## Sn3Se3S2Te [P1]
r²SCAN+rVV10 results
unit cell volume: 238.4 Å³
number of atoms in the cell: 9

## Bi6O8S [R-3]
r²SCANh results
unit cell volume (hexagonal axes): 844.6 Å³
number of atoms in the cell: 45
volume per atom: 18.77 Å³

## AlSbP2Cl2 [P2/m]
PBE results
unit cell volume (6 atoms): 139.1 Å³

## MnPtPdNi [Pmmm]
PBE results
unit cell volume: 55.77 Å³
number of formula units Z: 1

## cubic double perovskite Sr2MnMoO6
r2SCAN results
unit cell volume: 498.1 Å³
number of atoms in the cell: 40

## Li2Fe3TeO8 [P6_3mc]
PBE results
unit cell volume (28 atoms): 303.6 Å³
volume per atom: 10.84 Å³

## K2LaSbTe4 [P2/m]
r²SCAN+rVV10 results
unit cell volume (8 atoms): 295.0 Å³

## Rb3Ce3PuS8 [R-3m]
r²SCAN+rVV10 results
unit cell volume (hexagonal axes, 45 atoms): 1381 Å³

## Ta2NbCN2 [Ama2]
HSE06 results
unit cell volume (24 atoms): 276.7 Å³

## In4Si3GeO14 [P1]
r2SCAN results
remark: doubtful: the cell isn't fully relaxed
unit cell volume (22 atoms): 266.7 Å³

## Ag2CdGeTe4 [I-4]
r²SCAN+rVV10 results
unit cell volume: 506.7 Å³
number of formula units Z: 2

## Sr3SO6 [R-3]
r2SCAN results
unit cell volume (hexagonal axes, Z = 3): 384.3 Å³